Calculated properties

Calculations on LiN$_3$Sr$_2$Ti in #129 with DFT-r2SCAN yield a volume of the unit cell (Z = 2) of 204.0 Å³ and a volume per atom of 14.57 Å³.

Calculations on LiZnP in F-43m with PET-MAD-S 1.6 (machine-learned potential) yield a volume of the unit cell of 186.2 Å³ and a number of atoms in the cell of 12.

With DFT-r2SCAN, we obtain for In6AsP2Sb3 in C2/m a volume of the unit cell of 594.1 Å³ and a number of atoms in the cell of 24.

Calculations on Cr2PtCu in P4/mmm with PET-OMat-S (machine-learned potential) yield a volume of the unit cell (Z = 1) of 50.62 Å³.

With Tersoff (force field), we obtain for C$_2$Si in #156 a volume of the unit cell (6 atoms) of 54.48 Å³.

Calculations on TlGd4Al3Ta2O16 in Pc with r²SCAN+rVV10 yield a volume of the unit cell (Z = 2) of 623.0 Å³.

Calculations on oldhamite (calcium sulfide) with r²SCAN+rVV10 yield a volume of the unit cell (8 atoms) of 182.4 Å³ and a volume per atom of 22.80 Å³.

Calculations on HgMoO$_4$ (mercury(II) molybdate) in #15 with r²SCAN+D4 yield a volume of the unit cell of 325.9 Å³ and a number of formula units Z of 4.

With MACE-MPA-0+D3(BJ) (machine-learned potential), we obtain for Al$_2$SSe in #187 a volume of the unit cell (8 atoms) of 182.6 Å³.

With DFT-r2SCAN, we obtain for Cu$_2$MgO$_6$Zn$_3$ in #157 a volume of the unit cell (12 atoms) of 140.4 Å³.

Calculations on NbTiGe2 in Cmmm with DFT-PBE yield a volume of the unit cell (8 atoms) of 132.9 Å³.

Calculations on NiTi$_2$W in #123 with DFT-HSE06 yield a volume of the unit cell (4 atoms) of 58.71 Å³.